crystal & symmetry & method & result \\
\hline
TiNiGe2 & Pmn21 & r²SCAN & conventional cell volume (8 atoms) 117.7 Å³ \\
TiMoPt2 & P4/mmm & r²SCAN & conventional cell volume (Z = 1) 60.48 Å³; volume per atom 15.12 Å³ \\